Simulation summary

| compound | space group | method | electronic DOS at the Fermi energy [per eV per atom] |
|---|---|---|---|
| TiHf2Te4 | No. 12 | r2SCAN+rVV10 | 0.54 |
| NiCu5 | C2/m | DFT-r2SCAN | 0.40 |
| Ni6Zn5Si | Immm | DFT-r2SCAN | 0.37 |
| Zr4SnSe8 | R-3m | r2SCAN+rVV10 | 0.39 |
| ZrRh4Zn3 | R-3m | DFT-r2SCAN | 0.43 |
| ZnAgPt6 | No. 123 | DFT-r2SCAN | 0.79 |
| Sc6GeSb2Te3 | C2/m | DFT-r2SCAN | 0.41 |
| Ag3PdSr3 | No. 12 | DFT-r2SCAN | 0.42 |
| ZnCu6RhSr2 | No. 12 | DFT-r2SCAN | 0.37 |
| In4Ag3Sr | No. 123 | DFT-r2SCAN | 0.40 |
| NiSrAsH | No. 129 | DFT-r2SCAN | 0.42 |
| WNbB | No. 63 | DFT-r2SCAN | 0.30 |
| Ni4FeY | No. 187 | DFT-r2SCAN | 0.72 |
| Rh2Lu2O7 pyrochlore | - | DFT-r2SCAN | 0.25 |
| Bi2CaSr | No. 123 | r2SCAN+rVV10 | 0.34 |
| Ga16Co7Ti6 | No. 139 | DFT-r2SCAN | 0.50 |